Simulation summary

| compound | symmetry | system | functional | result | experiment |
|---|---|---|---|---|---|
| AgZn2BO4 | I-42m | - | DFT-r2SCAN | largest longitudinal e 0.52 C/m²; largest longitudinal d 4.3 pC/N; largest shear d 8.3 pC/N; size of hydrostatic d 0.0 pC/N; largest longitudinal g 45.3 mV m/N; largest thickness coupling k2 1.1 % | - |
| NbFe2S3 | #11 | - | r2SCAN+rVV10 | net moment 0.83 μB/atom | - |
| InAu4Sc3 | #123 | - | DFT-r2SCAN | interband ε2 (0.5 eV) 94; interband ε2 (0.75 eV) 46; interband ε2 (1 eV) 23; interband ε2 (1.25 eV) 16; interband ε2 (1.5 eV) 13; interband ε2 (2 eV) 10 | - |
| Ni3C | R-3c | - | DFT-r2SCAN | energy of formation 0.08 eV/atom | Ni3C (hexagonal, R-3c): formation enthalpy 36 kJ/mol (298 K) |
| Ca3GeSe4 | #123 | - | DFT-r2SCAN | energy of formation -1.75 eV/atom | - |
| PbBe2S3 | #164 | - | SCAN+rVV10 | volume 16.2 Å³/atom | - |
| IrRhLaO6 | #163 | 600 K | DFT-r2SCAN | frequency below which heat is carried in 100 nm grains (50%) 70 cm-1; frequency below which heat is carried in 100 nm grains (90%) 218 cm-1 | - |
| M-yttrium niobate | - | sheared by +1.12% between the [100] and [010] axes | PET-MAD-S 1.6 (machine-learned potential) | energy relative to the unstrained cell 0.292 meV/atom; shear stress 0.645 GPa | - |